Calculated properties

- W3MoSe6S2 in P3m1: r²SCAN+rVV10 (remark: without LO-TO splitting) highest optical phonon frequency at Γ 423 cm⁻¹
- Ge/AlAs0.4375P0.4375Sb0.125, pseudomorphic on Ge(110): HSE06 with spin–orbit coupling (remark: this method failed a lab check: barrier for electrons) electron barrier from the first layer into the second layer -0.127 eV